Computed values

Task: estimate the HSE06 result for a neutral vacant Ge site (4-fold site) in InZn₄Ba₂Ge₃ (P4̄m2) (30-atom supercell).
Answer: density of states within about 0.4 eV of the Fermi energy 0.260 states/eV per atom

Q: What does r²SCAN give for a neutral vacant P site in Nb₂CP (P6₃/mmc) (P-rich)?
A: The defect formation energy without geometry optimisation is 2.80 eV and the change in total magnetic moment is 0.0 μB.

Task: estimate the r²SCAN result for SrAl2S4 (Cccm).
Answer: orientationally averaged static dielectric constant ε(0) 8.0, mean energy ⟨ħω⟩ of the polar phonon modes 35 meV and mean phonon frequency 31 meV

Task: estimate the r²SCAN+rVV10 result for BaGa2Se4 (I422).
Answer: vibrational free energy at 50 K 25 meV atom⁻¹, vibrational free energy at 100 K 20 meV atom⁻¹, vibrational free energy at 298 K -40 meV atom⁻¹, vibrational free energy at 600 K -192 meV atom⁻¹ and vibrational free energy at 1000 K -453 meV atom⁻¹

Task: estimate the r²SCAN result for RuBiO₄ (C2/c) (T = 600 K).
Answer: phononic part of the thermal conductivity for heat flow along the crystallographic a axis 3.1 W/m·K, b-axis lattice thermal conductivity 2.2 W/m·K and κ_L along c 3.3 W/m·K

Q: What does r²SCAN give for La36Mo5TeO72 (P-1)?
A: The crystal density is 6.14 g/cm3, the energy relative to competing phases is 7 meV atom⁻¹ and the E_coh is 6.71 eV atom⁻¹.

Q: What does r²SCAN+U give for distorted infinite-layer FeCaO₂?
A: The 1D u_rms(Ca) at 298 K is 0.082 Å, the 1D u_rms(Fe) at 298 K is 0.077 Å and the 1D u_rms(O) at 298 K is 0.087 Å.

Q: What does r²SCAN with HSE06 band edges give for Ge at the P position in tetragonal CdP₂ (8b (0.19, 0.71, 0.43))?
A: The (+/0) thermodynamic transition level above the valence band edge is 0.31 eV, the (+/0) thermodynamic transition level below the conduction band edge is 1.83 eV, the (0/-) thermodynamic transition level above the valence band edge is 0.79 eV and the (0/-) thermodynamic transition level below the conduction band edge is 1.35 eV.

Q: What does HSE06 give for TaRb₃Br₂F₆ (C2/m)?
A: The calculated band gap E_g is 4.46 eV.

Task: estimate the PBEsol result for Al₂Y₃N₅ (Immm).
Answer: average volume per atom 12.3 Å^3/atom

Task: estimate the r²SCAN+U result for TiMnO₄ (P2/c).
Answer: shear modulus μ 120 GPa, elastic modulus 307 GPa, transverse contraction ratio 0.28, crystal density 4.75 g/cm3, K 227 GPa and universal anisotropy factor A_U 0.35

Q: What does optB88-vdW give for Cu2In (Cmcm)?
A: The average volume per atom is 15.6 Å^3/atom.

Q: What does r²SCAN+rVV10 give for PuFr₂Se₃ (C2/m)?
A: The energy above the ground-state hull is 51 meV atom⁻¹, the crystal density is 6.86 g/cm3 and the spin-orbit-corrected formation energy per atom is -1.497 eV atom⁻¹.

Q: What does HSE06 give for MnZn₄Te₅ (I4̄)?
A: The optical permittivity ε_opt is 7.07, the n is 2.66, the birefringence is 0.000, the below-gap reflectance is 0.205 and the optical polarizability is 45.8 Å³ per formula unit.

Task: estimate the r²SCAN+rVV10 result for Al₂MgBr₈ (C2/c).
Answer: electron effective mass at 12° from the c axis 0.31 m₀, electron mass parallel to the b-axis 0.39 m₀ and electron mass in a direction 12° away from the perpendicular to the b–c plane 0.51 m₀

Q: What does rev-vdW-DF2 give for Nb₂PdTe₄Se₂ (Cm) (remark: doubtful: it includes the strain energy of another functional's geometry)?
A: The alloy formation enthalpy from the C2/m parent compounds PdNb₂Se₆ and PdNb₂Te₆ is 1.707 meV atom⁻¹.